When CaN2 in I4/mmm, No. 139 is calculated with r²SCAN, the ΔE_hull is 0.0 meV atom⁻¹, the cohesion energy is 4.53 eV per atom, the density of states at the Fermi energy is 0.09 per eV per atom, the bare Sommerfeld coefficient is 0.63 mJ/(mol K²) and the theoretical density is 2.92 g/cc.
We ran PBEsol+DMFT on TiAuAl in I4mm, No. 107 and found that its electronic specific heat coefficient is 4.476 mJ/(mol K²).
When Sc2Zr4Al3N3 in C2/c, No. 15 is calculated with r²SCAN, the ΔE_hull is 121 meV atom⁻¹, the cohesion energy is 5.89 eV per atom, the density of states at the Fermi energy is 0.28 per eV per atom, the bare Sommerfeld coefficient is 7.9 mJ/(mol K²) and the theoretical density is 4.89 g/cc.
When Y3AuS6 in P-1 is calculated with r²SCAN, the Cv (T = 50 K) is 61 J/(mol K), the Cv (T = 100 K) is 137 J/(mol K), the Cv (T = 200 K) is 207 J/(mol K), the Cv (T = 298 K) is 228 J/(mol K), the Cv (T = 600 K) is 244 J/(mol K) and the Cv (T = 1000 K) is 247 J/(mol K).
We ran PBEsol+DMFT on Rh2AgGe in P4/mmm, No. 123 (P4/mmm order with 33% unlike pairs) and found that its electronic specific heat coefficient is 5.184 mJ/(mol K²).
We ran PET-MAD, harmonic, on a structure that the potential relaxed and DFT didn't on SrAlSbO4 in P-1, No. 2 and found that its upper-to-lower edge frequency ratio of the lowest phonon band gap (machine-learning potential, 1 if no gap) is 1, its zero-point energy from a machine-learned potential is 65.4 meV atom⁻¹ and its vibrational entropy at 298 K by a learned potential is 151.9 J/(mol K).
We ran r²SCAN on Sc3Mg3Rh2 in P-62m and found that its ΔE_hull is 61 meV atom⁻¹, its cohesion energy is 4.01 eV per atom, its density of states at the Fermi energy is 0.62 per eV per atom, its bare Sommerfeld coefficient is 11.76 mJ/(mol K²) and its theoretical density is 4.34 g/cc.
When AlPd3 in Pm-3m, No. 221 is calculated with PBEsol+DMFT, the electronic specific heat coefficient is 6.020 mJ/(mol K²).
When Pd2Zn6Al in C2/m, No. 12 is calculated with r²SCAN, the ΔE_hull is 112 meV atom⁻¹, the cohesion energy is 2.58 eV per atom, the density of states at the Fermi energy is 0.29 per eV per atom, the bare Sommerfeld coefficient is 6.12 mJ/(mol K²) and the theoretical density is 8.03 g/cc.
We ran PBEsol+DMFT on Ti4VIr3 in I4/mmm, No. 139 and found that its electronic specific heat coefficient is 11.488 mJ/(mol K²).
When Ti2Ta5Hf in I4/mmm, No. 139 is calculated with PBEsol+DMFT, the electronic specific heat coefficient is 34.800 mJ/(mol K²).
When MgHgSe2 in P-4m2, No. 115 is calculated with r2SCAN+rVV10, the phonon entropy Sph(50 K) is 36.8 J/(mol K), the phonon entropy Sph(100 K) is 74.4 J/(mol K), the phonon entropy Sph(200 K) is 129.6 J/(mol K), the phonon entropy Sph(298 K) is 166.4 J/(mol K), the phonon entropy Sph(600 K) is 234.0 J/(mol K) and the phonon entropy Sph(1000 K) is 284.4 J/(mol K).
We ran r²SCAN on Ag3Pd3RhO8 in P-1 and found that its ΔE_hull is 87 meV atom⁻¹, its cohesion energy is 3.73 eV per atom, its density of states at the Fermi energy is 0.06 per eV per atom, its bare Sommerfeld coefficient is 2.1 mJ/(mol K²) and its theoretical density is 6.95 g/cc.
When A15 Nb3Sn in Pm-3n (-3% biaxial strain in the (110) plane, other dimensions held) is calculated with PBEsol+DMFT, the electronic specific heat coefficient is 14.932 mJ/(mol K²). Experiment gives unstrained Nb3Sn (A15, Pm-3n) a Sommerfeld coefficient of 54.8 mJ/(mol K²).
We ran r²SCAN on La3Mg7Rh4 in C2/m and found that its ΔE_hull is 30 meV atom⁻¹, its cohesion energy is 3.73 eV per atom, its density of states at the Fermi energy is 0.46 per eV per atom, its bare Sommerfeld coefficient is 15.3 mJ/(mol K²) and its theoretical density is 5.46 g/cc.
When Ni2Cu in P2/m, No. 10 is calculated with PBEsol+DMFT, the electronic specific heat coefficient is 31.89 mJ/(mol K²).
When milotaite (PdSbSe) is calculated with r²SCAN, the phonon entropy Sph(50 K) is 13.2 J/(mol K), the phonon entropy Sph(100 K) is 42.0 J/(mol K), the phonon entropy Sph(200 K) is 85.5 J/(mol K), the phonon entropy Sph(298 K) is 113.7 J/(mol K), the phonon entropy Sph(600 K) is 165.0 J/(mol K) and the phonon entropy Sph(1000 K) is 202.8 J/(mol K).
We ran r2SCAN+rVV10 on amorphous Ti60Ta40 oxide (remark: a learned potential made the glass) and found that its vibrational entropy at 300 K is 2.24 k_B per atom and its zero-point vibrational energy (ZPVE) is 73.6 meV atom⁻¹.
We ran r²SCAN on TiTaNb2 in P4/mmm, No. 123 and found that its ΔE_hull is 53 meV atom⁻¹, its cohesion energy is 6.33 eV per atom, its density of states at the Fermi energy is 1.61 per eV per atom, its bare Sommerfeld coefficient is 15.20 mJ/(mol K²), its theoretical density is 9.68 g/cc and its formation energy E_f calculated with spin–orbit coupling (SOC) is 0.048 eV per atom.
When MgPt2Si2 in C2/m, No. 12 is calculated with r²SCAN, the ΔE_hull is 43 meV atom⁻¹, the cohesion energy is 5.21 eV per atom, the density of states at the Fermi energy is 0.26 per eV per atom, the bare Sommerfeld coefficient is 3.05 mJ/(mol K²), the theoretical density is 9.49 g/cc and the formation energy E_f calculated with spin–orbit coupling (SOC) is -0.708 eV per atom.
We ran r²SCAN on LaRhGeO in P4/nmm, No. 129 and found that its ΔE_hull is 0.0 meV atom⁻¹, its cohesion energy is 6.10 eV per atom, its density of states at the Fermi energy is 0.26 per eV per atom, its bare Sommerfeld coefficient is 2.40 mJ/(mol K²) and its theoretical density is 7.41 g/cc.
We ran r²SCAN on Ba2AgGe2Si in Fmmm, No. 69 and found that its ΔE_hull is 5 meV atom⁻¹, its cohesion energy is 3.81 eV per atom, its density of states at the Fermi energy is 0.15 per eV per atom, its bare Sommerfeld coefficient is 2.10 mJ/(mol K²) and its theoretical density is 5.57 g/cc.
When SnClF in Pnma, No. 62 is calculated with r2SCAN+rVV10, the phonon entropy Sph(50 K) is 19.5 J/(mol K), the phonon entropy Sph(100 K) is 46.2 J/(mol K), the phonon entropy Sph(200 K) is 86.7 J/(mol K), the phonon entropy Sph(298 K) is 113.7 J/(mol K), the phonon entropy Sph(600 K) is 164.4 J/(mol K) and the phonon entropy Sph(1000 K) is 202.2 J/(mol K).
We ran r²SCAN on YScIr in C2/m, No. 12 and found that its ΔE_hull is 82 meV atom⁻¹, its cohesion energy is 5.85 eV per atom, its density of states at the Fermi energy is 0.89 per eV per atom, its bare Sommerfeld coefficient is 6.30 mJ/(mol K²), its theoretical density is 7.97 g/cc and its formation energy E_f calculated with spin–orbit coupling (SOC) is -0.759 eV per atom.
We ran r2SCAN, harmonic on Nb3Rh in Pm-3n and found that its ratio of upper to lower edge energy of the lowest-energy phonon gap with the r2SCAN meta-GGA (taken as 1 if gapless) is 1, its vibrational zero-point energy at the r²SCAN level is 30.6 meV atom⁻¹ and its entropy of lattice vibrations at 298 K at the r2SCAN level is 130.8 J/(mol K).
When Ti3O3N2 in Cmcm, No. 63 is calculated with r2SCAN, harmonic, the ratio of upper to lower edge energy of the lowest-energy phonon gap with the r2SCAN meta-GGA (taken as 1 if gapless) is 1, the vibrational zero-point energy at the r²SCAN level is 75.9 meV atom⁻¹ and the entropy of lattice vibrations at 298 K at the r2SCAN level is 124.8 J/(mol K).
When MnIrO4 in Cmmm is calculated with r2SCAN+U, the ΔE_hull is 11 meV atom⁻¹, the density of states at the Fermi energy is 0.21 per eV per atom, the bare Sommerfeld coefficient is 2.94 mJ/(mol K²), the theoretical density is 8.42 g/cc and the formation energy E_f calculated with spin–orbit coupling (SOC) is -1.445 eV per atom.
We ran r²SCAN on Ca5Mg2In in Pbam, No. 55 and found that its ΔE_hull is 59 meV atom⁻¹, its cohesion energy is 2.21 eV per atom, its density of states at the Fermi energy is 0.76 per eV per atom, its bare Sommerfeld coefficient is 14.32 mJ/(mol K²) and its theoretical density is 2.27 g/cc.
When TiRhCu2Al8 in P422, No. 89 is calculated with PBEsol+DMFT, the electronic specific heat coefficient is 17.45 mJ/(mol K²).
We ran r²SCAN on Sr2Ni4ZnSb3 in P-4m2 and found that its ΔE_hull is 38 meV atom⁻¹, its cohesion energy is 3.67 eV per atom, its density of states at the Fermi energy is 0.53 per eV per atom, its bare Sommerfeld coefficient is 12.4 mJ/(mol K²), its theoretical density is 7.09 g/cc and its formation energy E_f calculated with spin–orbit coupling (SOC) is -0.533 eV per atom.
When PtIn6Ge2 in P-62m is calculated with r²SCAN, the ΔE_hull is 107 meV atom⁻¹, the cohesion energy is 3.19 eV per atom, the density of states at the Fermi energy is 0.40 per eV per atom, the bare Sommerfeld coefficient is 8.55 mJ/(mol K²), the theoretical density is 8.40 g/cc and the formation energy E_f calculated with spin–orbit coupling (SOC) is -0.095 eV per atom.
When Ba2PdH4 in Pnma, No. 62 is calculated with r²SCAN, the phonon entropy Sph(50 K) is 29.4 J/(mol K), the phonon entropy Sph(100 K) is 70.0 J/(mol K), the phonon entropy Sph(200 K) is 127.4 J/(mol K), the phonon entropy Sph(298 K) is 170.1 J/(mol K), the phonon entropy Sph(600 K) is 264.6 J/(mol K) and the phonon entropy Sph(1000 K) is 345.1 J/(mol K).